[DFT-r2SCAN] MnFeRh4Ga2 (P4/mmm): interband ε2 (0.5 eV) = 9.4, interband ε2 (0.75 eV) = 19, interband ε2 (1 eV) = 23, interband ε2 (1.25 eV) = 27, interband ε2 (1.5 eV) = 28, interband ε2 (2 eV) = 23
[DFT-r2SCAN] Sc₆P₃TeS₂ (C2/m): interband ε2 (3 eV) = 8.3, interband ε2 (5 eV) = 8.8
[DFT-r2SCAN] HfZrCTe (P-6m2): interband ε2 (3 eV) = 9.5, interband ε2 (5 eV) = 13
[DFT-r2SCAN] Ca-Ag-Al compound Ca₂AgAl₇ (P-4m2): interband ε2 (0.5 eV) = 27, interband ε2 (0.75 eV) = 41, interband ε2 (1 eV) = 31, interband ε2 (1.25 eV) = 26, interband ε2 (1.5 eV) = 29, interband ε2 (2 eV) = 29